| Crystal | Symmetry | Method | Result |
|---|---|---|---|
| Cu3Al3SeS5 | P31m | SevenNet-0 (machine-learned potential) | polycrystalline transverse sound velocity 2.510 km s⁻¹; elastic-constant Debye temperature TD 312.6 K |
| Sc5Ni2Te | I4/mcm | r2SCAN meta-GGA | E_form -0.59 eV per atom |